First-principles data

compound, symmetry, method, calculated VBM–CBM gap [eV]
MgPd5In4, "P4/mmm, No. 123", DFT (r2SCAN), 0.00